Simulation summary

Compound & Space group & Theory & Average volume per atom [Å³/atom] \\
\hline
tungsten manganese silicide (W2Mn3Si) & P6_3/mmc, No. 194 & r2SCAN & 12.7 \\
scandium tin niobium oxide (ScSn2NbO6) & Amm2, No. 38 & PET-OMAD-S (machine-learned potential) & 13.7 \\